Compound, Symmetry, Functional, Remark, Result
monoclinic RuIrCo4, "C2/m, #12", HSE03, "doubtful: the cells may be in different spin or electronic states, so their differences needn't come from the stated change; another spin order may be lower", net magnetic moment 11.11 μB/formula unit
monoclinic Sr2CdTeO6, "C2/m, #12", r2SCAN meta-GGA, -, net moment per formula unit 0.00 μB
orthorhombic BaIrIn6, "Immm, #71", r2SCAN meta-GGA, -, net magnetisation per formula unit 0.00 μB
CaCN2, Pnnm, r2SCAN meta-GGA, -, total spin moment 0.00 μB/formula unit